First-principles data

At the r²SCAN+rVV10 level, Ag₅Si₂Te₇ [C2] shows a tellurium 5p band centre (filled states only, Fermi level at zero) of -2.75 eV.

At the r²SCAN+rVV10 and r²SCAN level, the barium magnesium arsenide Ba₂MgAs₂ [Ibam] shows a wavenumber of the most intense infrared band of 243 1/cm, an IR intensity of the most intense mode of 328 km/mol, a combined IR intensity of all vibrational modes of 1509 km/mol and a highest polar LO phonon frequency of 291 1/cm.

According to r²SCAN, the yttrium iron palladium germanide YFePdGe₂ [I4̄m2] has a theoretical energy band gap of 0.00 eV.

At the optB88-vdW level, AgHSe [Cc] shows an effective mass of electrons of 0.23 m_0.

According to PET-OMat-S (machine-learned potential), Zn_{Ni} in intermetallic TiCoNi₂ [P4/mmm] (1/16 substitution) has a substitution energy E_sub of 0.21 eV.

At the r²SCAN+rVV10 with HSE06 band edges level, Va_{Hg} in mercury cadmium sulfide HgCd₂S₃ [Cc] (growth conditions giving the lowest defect formation energy) (remark: further charges may be stable) shows a ΔHf (EF = E_VBM + Eg/2) of 2.17 eV.

According to HSE06, ZnCd₂Se₂Te [Imm2] has a Γ-point frequency of the computational cell's topmost phonon branch of 197.0 1/cm.

At the r²SCAN level, the zirconium platinum aluminum antimonide Zr₂Pt₂AlSb [I4̄2d] shows an E above hull of 0.0 meV per atom, a cohesive energy of 5.98 eV/atom, a mass density of 9.58 g/cm3 and an E_form (SOC) of -1.165 eV/atom.

According to HSE06, NiAs-type AlAs [P63/mmc] (+1% biaxial strain in the (0001) plane) has a theoretical energy band gap of 0.00 eV. Experiment gives unstrained AlAs (F-43m) a band gap of 2.16 eV (298 K).

According to HSE06, a (110)-oriented surface of antifluorite Rb₂S [Fm3̄m] (Rb₂S-terminated, with Rb₂S beneath, from the bulk band edges) has an E_vac − E_VBM of 4.00 eV.

At the r²SCAN level, the titanium platinum phosphide Ti₂PtP₂ [P6₃/mmc] shows a Vzz at the Ti nucleus of 0.00 ×10²¹ V/m².

At the r²SCAN+rVV10 level, BaGaBi2 [C2/c] shows a C46 of 3.8 GPa.

At the r²SCAN level, CoSbS [P2₁3] (temperature: 300 K) shows a third- to second-order force ratio F3/F2 in percent at classical thermal displacements of 13, a percentage contribution of four-phonon processes to the scattering of heat-carrying phonons of 3 and a coherence contribution to lattice thermal conductivity in percent of 1.

At the HSE06+SOC level, n-type conduction in barium bismuth oxide Ba₄Bi₂O [P2₁/m] shows a 600 K Seebeck coefficient when doped to 1e+18 carriers per cubic centimeter of -384 μV K⁻¹, a 600 K Seebeck coefficient when doped to 1e+19 carriers per cubic centimeter of -210 μV K⁻¹, a 600 K Seebeck coefficient when doped to 1e+20 carriers per cubic centimeter of -110 μV K⁻¹ and a 600 K Seebeck coefficient when doped to 1e+21 carriers per cubic centimeter of -34 μV K⁻¹.

According to r²SCAN+rVV10, C₆Cl₁₀ [P2₁/c] has an E above hull of 161 meV per atom, a cohesive energy of 3.80 eV/atom and a mass density of 2.21 g/cm3.

According to r²SCAN shifted to the HSE06 gap, BaAgZnF7 [P21/c] has a refractive index n at 26° from [100] (λ = 589 nm) of 1.86, a RI at 589 nm (along b) of 1.89 and a refractive index (589 nm, 29° from c) of 1.94.

According to PET-OMAD-S (machine-learned potential), CdCu₂SiS₄ [I4̄2m] has a bulk modulus B of 82 GPa.

According to r²SCAN, the zirconium vanadium carbide Zr₂V₂C₃ [C2/m] has an imaginary part of the dielectric constant due to interband transitions at 3 eV of 11 and an imaginary part of the dielectric constant due to interband transitions at 5 eV of 11.

At the rVV10 level, a two-dimensional structure of tin molybdenum selenide SnMoSe₄ [Cm] (1-layer-thick film) shows a work function Φ of 5.49 eV.

At the HSE06+SOC level, ordered Hg₀.₅Cd₀.₅Te [P3m1] shows an undoped electrical conductivity over relaxation time along the a axis at 300 K of 0.0012 ×10¹⁸ per Ω m s, an undoped electrical conductivity over relaxation time along the a axis at 600 K of 0.094 ×10¹⁸ per Ω m s, an undoped electrical conductivity over relaxation time along the a axis at 900 K of 0.47 ×10¹⁸ per Ω m s, an intrinsic c-axis conductivity normalised by the relaxation time τ at 300 K of 0.0011 ×10¹⁸ per Ω m s, an intrinsic c-axis conductivity normalised by the relaxation time τ at 600 K of 0.083 ×10¹⁸ per Ω m s and an intrinsic c-axis conductivity normalised by the relaxation time τ at 900 K of 0.41 ×10¹⁸ per Ω m s.

At the r²SCAN+rVV10 level, the cesium sodium zirconium chloride CsNaZrCl₆ [P3̄1c] shows an average net Bader charge per Cs atom of 0.90 e, an average net Bader charge per Na atom of 0.88 e, an average net Bader charge per Zr atom of 2.47 e and an average net Bader charge per Cl atom of -0.71 e.

According to r²SCAN, intermetallic CaAu₁₀In [Pmmm] has a plasma frequency ωp of 4.72 eV, a r.m.s. Fermi speed of 7.30 ×10⁵ m/s, a product of resistivity and mean free path of 17.8 ×10⁻¹⁶ Ω m², an ωp,min of 3.86 eV, a largest principal value of ωp of 5.82 eV and a ρλ along the most favorable axis of 13.6 ×10⁻¹⁶ Ω m².

According to r²SCAN, a (112)-oriented surface of intermetallic Ba₂Ag₃AlSn₄ [P4̄m2] (AgSn-terminated, with Ba₂AgAlSn₂ beneath) has an isotropic part of the surface stress tensor (positive for tension) of 0.5 N/m.

At the HSE06 level, a (010)-oriented surface of TiO₂-II [Pbcn] (terminated by 2 O, with Ti beneath, from the bulk band edges) shows a surface EA of 3.96 eV. In the lab, TiO2 (phase not stated) shows a surface electron affinity of 4.1 eV (from conduction band minimum versus vacuum).

According to r²SCAN, intermetallic YNi₂Al₅ [Immm] has an Y 4d orbital occupancy per atom of 2.1, an yttrium 4d band centre (filled states only, Fermi level at zero) of -2.39 eV, a Ni 3d orbital occupancy per atom of 8.9, a nickel 3d band centre (filled states only, Fermi level at zero) of -2.46 eV, an Al 3p orbital occupancy per atom of 2.3 and an aluminum 3p band centre (filled states only, Fermi level at zero) of -3.74 eV.

According to r²SCAN+rVV10, Si₀.₉₄Zr₀.₀₆O₁.₂₆N₀.₄₉ glass (remark: a learned potential made the glass; this method failed its lab check; its conductivities tend to be low) has a κAF(100 K) of 0.421 W/m-K, a κAF(150 K) of 0.614 W/m-K, a κAF(200 K) of 0.755 W/m-K, a κAF(250 K) of 0.860 W/m-K, a κAF(400 K) of 1.05 W/m-K and a κAF(500 K) of 1.12 W/m-K.

According to r²SCAN+rVV10 with HSE06 band edges, monoclinic Bi₂O₃(101̄)/stannite Ag₂ZnSnS₄(001) has a VBO (Bi₂O₃ − Ag₂ZnSnS₄) of -0.751 eV and a CBO (Bi₂O₃ − Ag₂ZnSnS₄) of 0.984 eV.

At the r²SCAN level, the titanium nickel sulfide Ti₆NiS₂ [P6̄2m] shows an imaginary part of the dielectric constant due to interband transitions at 0.5 eV of 75, an imaginary part of the dielectric constant due to interband transitions at 0.75 eV of 52, an imaginary part of the dielectric constant due to interband transitions at 1 eV of 40, an imaginary part of the dielectric constant due to interband transitions at 1.25 eV of 43, an imaginary part of the dielectric constant due to interband transitions at 1.5 eV of 34 and an imaginary part of the dielectric constant due to interband transitions at 2 eV of 25.

According to HSE06, the (Va_{Be} + Va_{O}) complex in wurtzite BeO has a (-1/-2) defect level above the top of the valence band of 5.87 eV and a (-1/-2) defect level below the bottom of the conduction band of 3.71 eV.

At the r²SCAN level, BiAgGe₂S₆ [C2/c] shows a C11 of 78.3 GPa, a C12 of 35.0 GPa, a C13 of 29.7 GPa, a C22 of 55.1 GPa, a C23 of 37.7 GPa and a C33 of 81.8 GPa.

According to rVV10, C₉H₃Cl₂NO₂S [C2/c] has a theoretical energy band gap of 2.55 eV.

According to r²SCAN, intermetallic MnFe₆Co₅ [Cmmm] has a theoretical energy band gap of 0.00 eV.